Simulation summary

Crystal & Symmetry & Functional & Result \\
\hline
VBa2O4 & P2_1/c & r2SCAN+U & density 5.33 g/cm³; energy above competing phases -8 meV/atom \\
RhCoHf2As2 & R3m & r2SCAN meta-GGA & density 10.74 g/cm³; cohesive energy 5.70 eV/atom \\
VTc2Rh & Cmcm & r2SCAN meta-GGA & density 10.47 g/cm³; energy above competing phases 157 meV/atom; cohesive energy 5.84 eV/atom; states at Fermi level 1.00 per eV per atom \\
Pd4Tm3Ge4 & Immm & DFT (PBE) & density 9.96 g/cm³; energy above competing phases -4 meV/atom; states at Fermi level 0.62 per eV per atom \\